With r2SCAN+rVV10, we obtain for SrIn2P2(0001) grown on rhombohedral Al2O3(01-12), coincidence cell 2 a separation work of 0.820 J m⁻², a minimum atom–atom distance between film and substrate of 2.22 Å and an interface dipole potential of 0.904 eV.
With r2SCAN+rVV10, we obtain for TiSi2(021) [Cmcm] grown on SrAl4O7(110) (remark: this method failed a lab check: work of separation) a separation work of 1.38 J m⁻².
Calculations on Pm-3m PrMg(110) on C2/m Zn2V2O7(021) with r2SCAN+rVV10 (remark: this method failed a lab check: work of separation) yield a separation work of 3.08 J m⁻².
With r2SCAN+rVV10, we obtain for YScO3(110) grown on Sb2Te3(0001) a separation work of 0.351 J m⁻², a minimum atom–atom distance between film and substrate of 3.08 Å and an interface dipole potential of -0.230 eV.
With r2SCAN+rVV10, we obtain for Im-3m Mo(110) on P63/mmc Lu(0001), fit 2 a separation work of 3.82 J m⁻², a minimum atom–atom distance between film and substrate of 2.77 Å and a ΔΦ (Mo relative to Lu) of 1.22 eV.
Calculations on Cmcm ZrSi2(001) on Cmc21 Al4CO4(010) with r2SCAN+rVV10 (remark: this method failed a lab check: work of separation) yield a separation work of 0.98 J m⁻².
Calculations on Ga2AsP(100) [zincblende (110)] grown on AgAuF4(110) with r2SCAN+rVV10 yield a separation work of 0.87 J m⁻², a minimum atom–atom distance between film and substrate of 2.04 Å and an interface dipole potential of 0.23 eV.
Calculations on PdTe2(0001) grown on BaAgSb(0001) with r2SCAN+rVV10 (remark: this method failed a lab check: work of separation) yield a separation work of 0.695 J m⁻².